DFT results

Task: estimate the r²SCAN+rVV10 result for Tl6PdTe2 (Fm-3m, #225).
Answer: cell volume (36 atoms) 1073 Å³ and volume per atom 29.81 Å³

Task: estimate the DFT (PBEsol) result for Si2Ge3C (P3m1).
Answer: unit cell volume (6 atoms) 107.5 Å³

Q: What does DFT (PBEsol) give for MoNbZrN3 (P21/m, #11)?
A: The unit-cell volume (12 atoms) is 126.9 Å³.

Task: estimate the r2SCAN meta-GGA result for GaZnFe6 (P-6m2, #187).
Answer: unit cell volume 97.20 Å³ and number of atoms in the cell 8

Task: estimate the r²SCAN+rVV10 result for HfBiS3Cl (Pnma, #62).
Answer: unit cell volume 588.5 Å³ and number of formula units Z 4

Task: estimate the PET-OMat-S (machine-learned potential) result for W8Nb2Ta (C2/m, #12).
Answer: cell volume (22 atoms) 366.5 Å³ and volume per atom 16.66 Å³

Task: estimate the DFT-LDA result for ordered Hf0.5Ti0.5C (P4/mmm, #123).
Answer: unit cell volume (4 atoms) 43.81 Å³

Q: What does r²SCANh give for Zn3TeS2 (Cc)?
A: The volume of the unit cell is 534.7 Å³ and the number of formula units Z is 4.

Task: estimate the r2SCAN meta-GGA result for TaNb3P4 (C2/m).
Answer: cell volume V (16 atoms) 261.0 Å³ and volume per atom 16.31 Å³

Task: estimate the r²SCAN+rVV10 result for MoTe3S8 (R-3m).
Answer: unit cell volume (hexagonal axes, Z = 3) 850.8 Å³

Q: What does DFT (PBEsol) give for LaKS2 (R-3m, #166)?
A: The conventional cell volume (hexagonal axes, 12 atoms) is 337.5 Å³.

Q: What does r2SCAN meta-GGA give for CuMgV2O7 (Cc)?
A: The volume of the conventional unit cell (Z = 4) is 590.0 Å³.

Q: What does r2SCAN meta-GGA give for TlAl3N4 (Pmn21)?
A: The unit-cell volume (Z = 2) is 189.4 Å³.

Task: estimate the PET-OMAD-S (machine-learned potential) result for ZnPb6S2Se5 (R3m, #160).
Answer: cell volume (hexagonal axes) 1395 Å³ and number of atoms in the cell 42

Q: What does HSE06 hybrid DFT give for rock-salt InTe?
A: The unit cell volume (8 atoms) is 240.5 Å³.

Task: estimate the DFT-LDA result for Pt5PdGe3 (Amm2, #38).
Answer: conventional cell volume (18 atoms) 268.6 Å³ and volume per atom 14.92 Å³